First-principles data

[DFT (PBEsol)] Hf1 Pb1 Pd1 (F-43m): unit cell volume (Z = 4) = 257.4 Å³, volume per atom = 21.45 Å³
[r2SCAN meta-GGA] Co4 Hf1 Nb1 Si4 (Cmmm): volume of the conventional unit cell = 256.3 Å³, number of formula units Z = 2, volume per atom = 12.82 Å³
[r²SCAN+rVV10] Rb1 Sc1 Te2 (R-3m): unit cell volume (hexagonal axes) = 1617 Å³, number of formula units Z = 12
[r²SCAN+D3(BJ)] vanadium disulfide (VS2) (P-3m1): unit cell volume = 50.54 Å³, number of atoms in the cell = 3
[r2SCAN meta-GGA] Al2 Eu1 Ga1 Si1 (I4mm): unit cell volume (10 atoms) = 193.8 Å³
[DFT (PBEsol)] C2 Ge2 Pb1 Si3 (P-4m2): unit cell volume = 132.2 Å³, number of formula units Z = 1
[r2SCAN meta-GGA] Al1 Ge1 Mg1 N3 (P2_1): unit cell volume (Z = 2) = 135.4 Å³, volume per atom = 11.28 Å³
[MACE-MPA-0 (machine-learned potential)] Ni4 Pt1 (C2/m): volume of the conventional unit cell (Z = 2) = 121.8 Å³
[SevenNet-l3i5 (machine-learned potential)] Ir3Pt2Ni (P-1): conventional cell volume (Z = 1) = 86.51 Å³
[r2SCAN meta-GGA] Mg6 O8 Sn1 (Fm-3m): unit cell volume (60 atoms) = 622.2 Å³
[DFT (PBEsol)] Cu1 La1 Pt1 (P6_3/mmc): conventional cell volume = 124.6 Å³, number of formula units Z = 2
[HSE06+D3] Bi1 La1 O2 Te1 (Cmcm): cell volume (Z = 4) = 402.2 Å³, volume per atom = 20.11 Å³